Calculated properties

high-temperature WLa₂O₆ | r2SCAN | E_form -3.27 eV/atom [experiment: WLa2O6 (phase not stated): formation enthalpy -2807 kJ/mol, or -3.233 eV/atom]
Pd₂Ge (I4/mmm) | r2SCAN | E_form -0.45 eV/atom